## orthorhombic Cd3Mg2O5 (#44)
DFT (PBEsol) results
formation energy from the elements: -1.7 eV atom⁻¹

## tetragonal Pt12PdMn3 (#123)
DFT (r2SCAN) results
stiffness coefficient c11: 312 GPa
stiffness coefficient c12: 194 GPa
stiffness coefficient c13: 189 GPa
stiffness coefficient c33: 317 GPa
stiffness coefficient c44: 106 GPa
stiffness coefficient c66: 112 GPa

## BaNd2CoS5 (I4/mcm)
DFT (r2SCAN) results
specific heat at constant volume at 298 K: 0.324 kJ/(kg K)

## cubic SnCaF6(100) surface (#225), F-terminated, with CaSnF4 beneath
DFT (r2SCAN) results
surface energy σ: 0.3 J/m^2

## orthorhombic In6ZrHf5 (#65)
DFT (r2SCAN) results
N(EF): 0.55 per eV per atom

## orthorhombic MnY2B6 (#55)
DFT (r2SCAN) results
maximum spin moment within an atomic sphere: 2.19 Bohr magnetons
energy of the most stable non-altermagnetic spin configuration with respect to the most stable altermagnetic one: -47 meV per magnetic atom

## tetragonal CuEuSF (#129)
r2SCAN and HSE06 results
static dielectric constant ε0: 13

## triclinic Al4Si3O12 (#2)
DFT (r2SCAN) results
calculated VBM–CBM gap: 6.2 eV

## tetragonal Ni14FeMo (#123)
r2SCAN with spin–orbit coupling results
magnetic polarization J (spin only): 0.73 T

## orthorhombic SnRaNa2 (#59)
DFT (r2SCAN) results
calculated band gap in the presence of spin-orbit coupling: 0.00 eV

## monoclinic Ni4MoP (#11)
DFT (r2SCAN) results
remark: the magnetic order is undecided
magnetization M: 0.3 μ_B/atom

## tetragonal Mn2La2O3S2 (#139)
DFT (PBEsol) results
softest optical mode frequency at q = 0 (negative if unstable): 16.34 cm-1

## trigonal AmCe2O6 (#164)
DFT (r2SCAN) results
degree of transport spin polarisation: 100 %

## Cd2AlBiO6 (R3)
DFT (r2SCAN) results
a-axis lattice constant: 5.357 Å
c lattice constant: 14.99 Å
ρ: 7.445 g/cm3
⟨dNN⟩: 2.008 Å

## Ba4Pt2Au (I-42d)
DFT (r2SCAN) results
ħω_p (intraband, unscreened): 2.63 eV
minimum unscreened plasma energy over polarizations: 2.57 eV
lowest plasmon energy: 2.27 eV
width Δ(ħω) of the transparency band above the plasmon: 0.00 eV
plasmonic quality factor −ε1/ε2 at 633 nm: 0.82
solar absorptance at zero transmittance: 51 %

## monoclinic RhNb (#10), Co substituting for Rh (CoRh) (site 2 of 2), site fraction 1/12
hybrid DFT (HSE06) results
N(E) within ~0.4 eV of EF: 0.633 states/eV per atom